r2SCAN+rVV10 run on PtSiS3 (C2/m) finished: unit cell volume = 417.6 Å³, number of formula units Z = 4, volume per atom = 20.88 Å³
r2SCAN meta-GGA run on CoCu3Al8 (C222) finished: unit cell volume (Z = 2) = 337.9 Å³
Hartree-Fock run on LaInZnTe3 (P21/m) finished: unit cell volume (12 atoms) = 543.9 Å³
DFT (PBEsol) run on CsTl2TaSe4 (I-42m) finished: unit cell volume = 524.5 Å³, number of formula units Z = 2
MACE-MPA-0 (machine-learned potential) run on W3Au (Fm-3m) finished: unit cell volume (Z = 4) = 266.9 Å³, volume per atom = 16.68 Å³
r2SCAN meta-GGA run on K2FeN2 (I4/mmm) finished: unit cell volume (Z = 2) = 215.8 Å³
DFT (PBEsol) run on DyFe2Si2 (I4/mmm) finished: unit cell volume = 143.4 Å³, number of atoms in the cell = 10, volume per atom = 14.34 Å³
r2SCAN+D4 run on α-Cs3Sb2Cl9 (P321) finished: unit cell volume (Z = 1) = 461.9 Å³, volume per atom = 32.99 Å³